* B14 Ca7 Rh20 (space group Fmmm, No. 69): r²SCAN volume-normalized absorption cross section of a small nanosphere in water (400–700 nm) 17 μm²/μm³, volume-normalized absorption cross section of a small nanosphere in water (700–1350 nm) 6.0 μm²/μm³
* Au4 La1 (space group I4/mmm, No. 139): r²SCAN volume-normalized absorption cross section of a small nanosphere in water (400–700 nm) 26 μm²/μm³, volume-normalized absorption cross section of a small nanosphere in water (700–1350 nm) 5.6 μm²/μm³
* La4 P1 Sb2 Te1 (space group P2/m, No. 10): r2SCAN+rVV10 volume-normalized absorption cross section of a small nanosphere in water (400–700 nm) 11 μm²/μm³, volume-normalized absorption cross section of a small nanosphere in water (700–1350 nm) 3.9 μm²/μm³
* FeZn2Al (space group I4/mmm): r²SCAN volume-normalized absorption cross section of a small nanosphere in water (400–700 nm) 7.9 μm²/μm³, volume-normalized absorption cross section of a small nanosphere in water (700–1350 nm) 3.5 μm²/μm³
* Er2 Mn3 Si5 (space group P4/mnc, No. 128): r²SCAN volume-normalized absorption cross section of a small nanosphere in water (400–700 nm) 12 μm²/μm³, volume-normalized absorption cross section of a small nanosphere in water (700–1350 nm) 4.8 μm²/μm³
* Cu1 Se1 (space group Cmcm, No. 63): r²SCAN volume-normalized absorption cross section of a small nanosphere in water (400–700 nm) 18 μm²/μm³, volume-normalized absorption cross section of a small nanosphere in water (700–1350 nm) 17 μm²/μm³
* Rh2 Si1 Sn1 (space group Pmmn, No. 59): r²SCAN volume-normalized absorption cross section of a small nanosphere in water (400–700 nm) 16 μm²/μm³, volume-normalized absorption cross section of a small nanosphere in water (700–1350 nm) 6.1 μm²/μm³
* La1 Se3 Y2 (space group Immm, No. 71): r2SCAN+rVV10 volume-normalized absorption cross section of a small nanosphere in water (400–700 nm) 47 μm²/μm³, volume-normalized absorption cross section of a small nanosphere in water (700–1350 nm) 9.2 μm²/μm³
* Zr6SnSb (space group Amm2): r²SCAN volume-normalized absorption cross section of a small nanosphere in water (400–700 nm) 14 μm²/μm³, volume-normalized absorption cross section of a small nanosphere in water (700–1350 nm) 4.7 μm²/μm³
* NpAm2O6 (space group P-3m1): r2SCAN+U volume-normalized absorption cross section of a small nanosphere in water (400–700 nm) 7.3 μm²/μm³, volume-normalized absorption cross section of a small nanosphere in water (700–1350 nm) 16 μm²/μm³
* Ir (space group P6₃/mmc, No. 194): r²SCAN volume-normalized absorption cross section of a small nanosphere in water (400–700 nm) 7.0 μm²/μm³, volume-normalized absorption cross section of a small nanosphere in water (700–1350 nm) 2.1 μm²/μm³
* Al1 Ba1 Sn1 (space group P6₃/mmc, No. 194): r²SCAN volume-normalized absorption cross section of a small nanosphere in water (400–700 nm) 12 μm²/μm³, volume-normalized absorption cross section of a small nanosphere in water (700–1350 nm) 5.9 μm²/μm³
* Ag1 Sr1 Zn1 (space group P6̄m2, No. 187): r²SCAN volume-normalized absorption cross section of a small nanosphere in water (400–700 nm) 23 μm²/μm³, volume-normalized absorption cross section of a small nanosphere in water (700–1350 nm) 8.7 μm²/μm³
* Cu1 Si1 Y1 (space group P6₃/mmc, No. 194): r²SCAN volume-normalized absorption cross section of a small nanosphere in water (400–700 nm) 23 μm²/μm³, volume-normalized absorption cross section of a small nanosphere in water (700–1350 nm) 4.4 μm²/μm³
* Mo4ZnGaC2 (space group P-6m2): r²SCAN volume-normalized absorption cross section of a small nanosphere in water (400–700 nm) 12 μm²/μm³, volume-normalized absorption cross section of a small nanosphere in water (700–1350 nm) 4.5 μm²/μm³
* B2 Nb5 P1 (space group I4/mcm, No. 140): r²SCAN volume-normalized absorption cross section of a small nanosphere in water (400–700 nm) 12 μm²/μm³, volume-normalized absorption cross section of a small nanosphere in water (700–1350 nm) 4.5 μm²/μm³
* Sc3AgGa12 (space group P4/mmm): r²SCAN volume-normalized absorption cross section of a small nanosphere in water (400–700 nm) 8.9 μm²/μm³, volume-normalized absorption cross section of a small nanosphere in water (700–1350 nm) 2.4 μm²/μm³
* Al2 Nb1 Pt9 (space group P4/mmm, No. 123): r²SCAN volume-normalized absorption cross section of a small nanosphere in water (400–700 nm) 8.5 μm²/μm³, volume-normalized absorption cross section of a small nanosphere in water (700–1350 nm) 2.7 μm²/μm³
* Ru2 Si1 Sn1 (space group P4/mmm, No. 123): r²SCAN volume-normalized absorption cross section of a small nanosphere in water (400–700 nm) 14 μm²/μm³, volume-normalized absorption cross section of a small nanosphere in water (700–1350 nm) 7.3 μm²/μm³
* HfTa2Fe3 (space group P4/mmm): r²SCAN volume-normalized absorption cross section of a small nanosphere in water (400–700 nm) 11 μm²/μm³, volume-normalized absorption cross section of a small nanosphere in water (700–1350 nm) 4.5 μm²/μm³
* Dy4 Ge4 In1 Ni2 (space group C2/m, No. 12): r²SCAN volume-normalized absorption cross section of a small nanosphere in water (400–700 nm) 13 μm²/μm³, volume-normalized absorption cross section of a small nanosphere in water (700–1350 nm) 4.9 μm²/μm³
* Mg1 Pd5 Sc6 (space group Immm, No. 71): r²SCAN volume-normalized absorption cross section of a small nanosphere in water (400–700 nm) 28 μm²/μm³, volume-normalized absorption cross section of a small nanosphere in water (700–1350 nm) 7.6 μm²/μm³
* ZrSnSe3S (space group Pmn21): r2SCAN+rVV10 volume-normalized absorption cross section of a small nanosphere in water (400–700 nm) 9.7 μm²/μm³, volume-normalized absorption cross section of a small nanosphere in water (700–1350 nm) 2.5 μm²/μm³
* Mg1 Pt2 Sc1 (space group Cmmm, No. 65): r²SCAN volume-normalized absorption cross section of a small nanosphere in water (400–700 nm) 29 μm²/μm³, volume-normalized absorption cross section of a small nanosphere in water (700–1350 nm) 3.6 μm²/μm³
* Sc4BiAs2 (space group Cmcm): r²SCAN volume-normalized absorption cross section of a small nanosphere in water (400–700 nm) 12 μm²/μm³, volume-normalized absorption cross section of a small nanosphere in water (700–1350 nm) 7.0 μm²/μm³
* Al2 Ir2 La1 (space group P4/nmm, No. 129): r²SCAN volume-normalized absorption cross section of a small nanosphere in water (400–700 nm) 12 μm²/μm³, volume-normalized absorption cross section of a small nanosphere in water (700–1350 nm) 4.9 μm²/μm³
* Fe1 Rh4 Ti1 Zn2 (space group P4/mmm, No. 123): r²SCAN volume-normalized absorption cross section of a small nanosphere in water (400–700 nm) 8.6 μm²/μm³, volume-normalized absorption cross section of a small nanosphere in water (700–1350 nm) 3.4 μm²/μm³
* filled skutterudite LaOs₄As₁₂: r²SCAN volume-normalized absorption cross section of a small nanosphere in water (400–700 nm) 5.7 μm²/μm³, volume-normalized absorption cross section of a small nanosphere in water (700–1350 nm) 1.3 μm²/μm³
* Hg1 Li6 Sn1 (space group R3̄m, No. 166): r²SCAN volume-normalized absorption cross section of a small nanosphere in water (400–700 nm) 36 μm²/μm³, volume-normalized absorption cross section of a small nanosphere in water (700–1350 nm) 5.5 μm²/μm³
* Ga1 Ir2 Sc3 (space group P4/mmm, No. 123): r²SCAN volume-normalized absorption cross section of a small nanosphere in water (400–700 nm) 18 μm²/μm³, volume-normalized absorption cross section of a small nanosphere in water (700–1350 nm) 4.4 μm²/μm³
* Al2 Li1 Y4 Zn1 (space group R3̄m, No. 166): r²SCAN volume-normalized absorption cross section of a small nanosphere in water (400–700 nm) 15 μm²/μm³, volume-normalized absorption cross section of a small nanosphere in water (700–1350 nm) 5.5 μm²/μm³
* Mn3 Ru1 Ti4 (space group P4/mmm, No. 123): r²SCAN volume-normalized absorption cross section of a small nanosphere in water (400–700 nm) 10 μm²/μm³, volume-normalized absorption cross section of a small nanosphere in water (700–1350 nm) 5.3 μm²/μm³